Simulation summary

Formula	Functional	Remark	Φm of the separated electrode [eV]	Work of separation with slabs frozen at the interface geometry [J m⁻²]
Re3Mn/ZrO2	r²SCAN	a learned potential made the glass	4.417	3.020
MoOs/Al2O3	r²SCAN	a learned potential made the glass	4.123	2.287
crystalline Mo on amorphous HfO2 with 2 O/nm² between them	r²SCAN	a learned potential made the glass	4.983	2.638
CdCo/ZrO2	r²SCAN	a learned potential made the glass	3.87	0.483
largely disordered BaRu/ZrO2, interfacial oxygen 2 nm⁻²	r²SCAN	a learned potential made the glass	2.540	3.137